DFT results

ordered ZnTe₀.₂Se₀.₈ in R3m, #160
functional: HSE06 + spin-orbit coupling
number density of carriers of each sign without doping at 600 K: 1.3e+14 cm^-3
number density of carriers of each sign without doping at 900 K: 9.9e+15 cm^-3

CaGa₂Sb₂ in R-3m, #166
functional: r2SCAN+rVV10
elastic modulus c11: 102 GPa
elastic modulus c12: 27.4 GPa
elastic modulus c13: 29.9 GPa
elastic modulus c33: 77.9 GPa
elastic modulus c44: 32.5 GPa
elastic modulus c14: 13.8 GPa

CuBeGaSe3 in Cm
functional: r2SCAN meta-GGA
ρ: 5.20 g cm⁻³
formation energy ΔEcp relative to the most competing phases: 27 meV per atom
cohesion energy: 3.69 eV/atom

Sn3Ge3Se2Te4 in Cm
functional: rev-vdW-DF2
ΔEf: -0.25 eV/atom